Within r2SCAN+rVV10, hexagonal HgSe2V (#194) is found to have a magnetic moment of 0.00 μ_B/atom. Within DFT-r2SCAN, cubic CrV (#227) is found to have a magnetic moment of 0.00 μ_B/atom. Within DFT-r2SCAN, hexagonal Pd3V (#194) is found to have a magnetic moment of 0.00 μ_B/atom. Within r2SCAN+U, orthorhombic BaF5Mo (#19) is found to have a magnetic moment of 0.43 μ_B/atom.